{"formula": "ordered Hf0.5Ti0.5Pd2O6", "sg": "C2/m, #12", "xc": "DFT (PBEsol)", "remark": "doubtful", "hole effective mass (harmonic mean over directions) [m_e]": 1.221}
{"formula": "Cs4La3PuS8", "sg": "R-3m, #166", "xc": "r2SCAN+rVV10", "effective mass of electrons in the (001) plane [m_e]": 8.4}